{"compound": "C10H4ClMnO4S", "space_group": "P-1", "method": "r²SCAN+rVV10", "electron mass (at 10° from b) [m_e]": 8.2, "electron mass (at 19° from [1−11]) [m_e]": 20, "electron mass (at 17° from the normal to the bc plane) [m_e]": 41}
{"compound": "C8H10N4OS2", "space_group": "P21", "method": "r²SCAN+rVV10", "electron mass (along a) [m_e]": 2.1, "electron mass (along b) [m_e]": 11}
{"compound": "BaGeIrO6", "space_group": "P312", "method": "r²SCAN", "electron mass (in the ab plane) [m_e]": 1.6, "electron mass (along c) [m_e]": 3.2}
{"compound": "Ca2HgF6", "space_group": "Immm", "method": "r²SCAN", "electron mass (along a) [m_e]": 0.66, "electron mass (along b) [m_e]": 0.69, "electron mass (along c) [m_e]": 0.89}
{"compound": "Tl2MgCl3F", "space_group": "Immm", "method": "r²SCAN+rVV10", "electron mass (along a) [m_e]": 0.21, "electron mass (along b) [m_e]": 0.34, "electron mass (along c) [m_e]": 33}
{"compound": "C13H14N2O5S", "space_group": "P-1", "method": "r²SCAN+rVV10", "electron mass (at 14° from [101]) [m_e]": 6.7, "electron mass (at 8° from b) [m_e]": 42}
{"compound": "Ca2K3O6Ta", "space_group": "C2/m", "method": "r²SCAN", "electron mass (at 5° from [101]) [m_e]": 0.70, "electron mass (along b) [m_e]": 0.87, "electron mass (along [10−1]) [m_e]": 1.3}
{"compound": "C5H6N3NaO7", "space_group": "P21/m", "method": "r²SCAN+rVV10", "electron mass (along b) [m_e]": 1.3, "electron mass (at 3° from the normal to the ab plane) [m_e]": 9.0, "electron mass (at 3° from a) [m_e]": 25}
{"compound": "Mg2CdZnSe4", "space_group": "I-42m", "method": "r²SCAN+rVV10", "electron mass (in the ab plane) [m_e]": 0.17, "electron mass (along c) [m_e]": 0.19}
{"compound": "Zr2N2Se", "space_group": "Immm", "method": "r²SCAN", "electron mass (along b) [m_e]": 0.34, "electron mass (along a) [m_e]": 0.36}
{"compound": "C15H12ClNO5", "space_group": "P-1", "method": "r²SCAN+rVV10", "electron mass (at 13° from [10−1]) [m_e]": 2.6, "electron mass (at 26° from [101]) [m_e]": 5.5}
{"compound": "C12H8Br2O2S", "space_group": "C2/c", "method": "r²SCAN+rVV10", "electron mass (at 26° from [101]) [m_e]": 1.4, "electron mass (at 14° from [10−1]) [m_e]": 7.1, "electron mass (along b) [m_e]": 22}
{"compound": "Cr3F8In2", "space_group": "P-1", "method": "r²SCAN+U+rVV10", "electron mass (at 5° from b) [m_e]": 0.77, "electron mass (at 8° from the normal to the bc plane) [m_e]": 1.7, "electron mass (at 7° from the normal to the ab plane) [m_e]": 10}
{"compound": "CaO5PbSi", "space_group": "C2/c", "method": "r²SCAN", "electron mass (at 14° from c) [m_e]": 0.50, "electron mass (along b) [m_e]": 0.57, "electron mass (at 14° from the normal to the bc plane) [m_e]": 0.63}
{"compound": "EuMo2O8Tl", "space_group": "P4/nnc", "method": "r²SCAN", "electron mass (in the ab plane) [m_e]": 6.0, "electron mass (along c) [m_e]": 4.4}
{"compound": "Cd2F6Sr", "space_group": "P-31m", "method": "r²SCAN", "electron mass (in the ab plane) [m_e]": 0.54, "electron mass (along c) [m_e]": 0.62}
{"compound": "C18H10Cl2", "space_group": "P-1", "method": "r²SCAN+rVV10", "electron mass (along a) [m_e]": 3.3}
{"compound": "CaZnMn(AsO4)2(OH)·H2O", "space_group": "P1", "method": "r²SCAN+U", "electron mass (along c) [m_e]": 15}
{"compound": "C13H8Br2INO", "space_group": "P-1", "method": "r²SCAN+rVV10", "electron mass (at 6° from a) [m_e]": 3.3, "electron mass (at 11° from the normal to the ac plane) [m_e]": 13}
{"compound": "RaFe2AmO5", "space_group": "P4/nmm", "method": "r²SCAN+U", "electron mass (in the ab plane) [m_e]": 0.84, "electron mass (along c) [m_e]": 0.48}
{"compound": "AgCu(SO4)2", "space_group": "R-3", "method": "r²SCAN", "electron mass (in the ab plane) [m_e]": 4.4, "electron mass (along c) [m_e]": 2.3}
{"compound": "Ba2CrSe4", "space_group": "Pnma", "method": "r²SCAN+rVV10", "electron mass (along b) [m_e]": 0.80, "electron mass (along a) [m_e]": 2.3, "electron mass (along c) [m_e]": 4.2}
{"compound": "Cs2NaTlAs2", "space_group": "Ibam", "method": "r²SCAN+rVV10", "electron mass (along c) [m_e]": 0.33, "electron mass (along a) [m_e]": 0.99, "electron mass (along b) [m_e]": 4.2}
{"compound": "O6Pb2TaTl", "space_group": "C2/m", "method": "r²SCAN", "electron mass (at 7° from the normal to the bc plane) [m_e]": 0.27, "electron mass (along b) [m_e]": 0.36, "electron mass (at 7° from c) [m_e]": 0.45}
{"compound": "ordered ZnTe0.5Se0.5", "space_group": "P-4m2", "method": "r²SCAN+rVV10", "electron mass (in the ab plane) [m_e]": 0.14, "electron mass (along c) [m_e]": 0.13}
{"compound": "AtBi3O4", "space_group": "P4/mmm", "method": "r²SCAN", "electron mass (in the ab plane) [m_e]": 0.14, "electron mass (along c) [m_e]": 0.62}
{"compound": "CsKAuP", "space_group": "P21/m", "method": "r²SCAN+rVV10", "electron mass (along b) [m_e]": 0.20, "electron mass (at 4° from a) [m_e]": 0.45, "electron mass (at 4° from the normal to the ab plane) [m_e]": 0.79}
{"compound": "Ag2PbCuF8", "space_group": "P-1", "method": "r²SCAN", "electron mass (at 17° from [1−10]) [m_e]": 1.3, "electron mass (at 14° from [11−1]) [m_e]": 2.2, "electron mass (at 3° from [101]) [m_e]": 49}
{"compound": "BrF", "space_group": "P212121", "method": "r²SCAN+rVV10", "electron mass (along b) [m_e]": 2.7, "electron mass (along a) [m_e]": 2.8, "electron mass (along c) [m_e]": 10}
{"compound": "BiCdO2I", "space_group": "P21/m", "method": "r²SCAN+rVV10", "electron mass (at 3° from the normal to the bc plane) [m_e]": 0.35, "electron mass (at 3° from c) [m_e]": 0.58, "electron mass (along b) [m_e]": 1.1}
{"compound": "AgCu2F8Ru", "space_group": "P-1", "method": "r²SCAN", "electron mass (at 24° from [11−1]) [m_e]": 1.3, "electron mass (at 16° from [1−10]) [m_e]": 3.6, "electron mass (at 10° from [011]) [m_e]": 7.5}
{"compound": "Cm2SBr4", "space_group": "C2/c", "method": "r²SCAN+rVV10", "electron mass (along b) [m_e]": 45}